DFT results

Ca3Ti2O7 in Cmc21, No. 36; r2SCAN; optical dielectric constant calculated with r2SCAN: 4.87
CaTe3O8 in C2/c, No. 15; r2SCAN; optical dielectric constant calculated with r2SCAN: 4.49
LiZnI3 in P1, No. 1; r2SCAN; optical dielectric constant calculated with r2SCAN: 3.78